Calculated properties

[PBEsol] MgS (P63mc, no. 186): unit cell volume = 180.2 Å³, number of formula units Z = 4